formula & space group & functional & remark & result \\
\hline
GeSb2Te4 & I-4m2 & WC & - & cell volume V (Z = 2) 435.0 Å³ \\
SnTlRh$_{4}$Mg$_{2}$ & P4/mmm, #123 & r²SCAN & - & cell volume V (Z = 1) 126.4 Å³ \\
Ca$_{6}$SO$_{2}$Br$_{6}$ & P$\bar{3}$1m, #162 & HSE06+D3(BJ) & - & cell volume V 357.6 Å³; number of formula units Z 1 \\
Fe$_{3}$MnTaGe & P6$_{3}$mc, #186 & r2SCAN+rVV10 & - & cell volume V 155.4 Å³; number of atoms in the cell 12 \\
MgCs$_{2}$Ge$_{3}$Se$_{8}$ & P2$_{1}$2$_{1}$2$_{1}$, #19 & SCAN & - & cell volume V (56 atoms) 1802 Å³ \\
FeMoLa$_{2}$Si$_{2}$ & P$\bar{4}$m2, #115 & PBE & - & cell volume V (6 atoms) 127.8 Å³ \\
Tl2Ge2Te3 & R-3m & r²SCAN & - & cell volume V (hexagonal axes) 675.4 Å³; number of atoms in the cell 21 \\
Ti$_{3}$NbO$_{8}$ & C2/m, #12 & SevenNet-l3i5 (machine-learned potential) & - & cell volume V (Z = 2) 267.3 Å³; volume per atom 11.14 Å³ \\
CuTa$_{4}$Si & I422, #97 & r²SCAN & - & cell volume V (12 atoms) 191.4 Å³; volume per atom 15.95 Å³ \\
PbHfMg$_{2}$ & P4/mmm, #123 & HSEsol & - & cell volume V 84.79 Å³; number of atoms in the cell 4 \\
ZnAg$_{2}$SiS$_{4}$ & I$\bar{4}$, #82 & r2SCANh & - & cell volume V (16 atoms) 332.5 Å³ \\
L12 Pt3Fe & Pm-3m & PBE & not the ground state & cell volume V (Z = 1) 59.88 Å³ \\
N$_{2}$H$_{8}$Cd$_{4}$ClF$_{9}$ & P2$_{1}$/m, #11 & r²SCAN & - & cell volume V 525.6 Å³; number of atoms in the cell 48 \\
BaPF & P2$_{1}$/m, #11 & r²SCAN & - & cell volume V 299.4 Å³; number of atoms in the cell 12 \\
NiIrGe$_{2}$ & Pmn2$_{1}$, #31 & PBE & - & cell volume V 120.2 Å³; number of formula units Z 2 \\
BeHg$_{3}$SeTe$_{3}$ & Pmm2, #25 & PET-OMAD-S (machine-learned potential) & - & cell volume V 236.7 Å³; number of atoms in the cell 8; volume per atom 29.59 Å³ \\